{"formula": "Sr3Sn2O7", "sg": "Cmcm", "case": "O vacancy, site 4c at 0 0.68 0.25", "xc": "r²SCAN with HSE06 band edges", "remark": "further charges may be stable; The perfect crystal gains by a distortion that a defect or a carrier set off in another calculation, so it is probably unstable at 0 K, and these numbers are for the undistorted form", "emission width at 300 K (hole capture at charge 0) [eV]": 0.66}
{"formula": "Mo2 S4 Ta1", "sg": "C2/m", "case": "using the VMo2S4 cell parameters", "xc": "DFT (LDA)", "density of states within about 0.2 eV of the Fermi level [states/eV per atom]": 0.560}